Computed values

We ran PBEsol+DMFT at 600 K with a fixed double counting on Cr2FeP3 in P21/c (double counting: fixed, bands: pbesol, kelvin: 600) and found that its magnetic ions' share of the states at the poorer edge of the gap by DMFT, taken as 0 if there is no gap or a wide band sets it is 0.00 %.
We ran r²SCAN+DMFT at 600 K with a fixed double counting on Nb4V3Mn11 in P4/mmm and found that its magnetic ions' share of the states at the poorer edge of the gap by DMFT, taken as 0 if there is no gap or a wide band sets it is 0.00 %.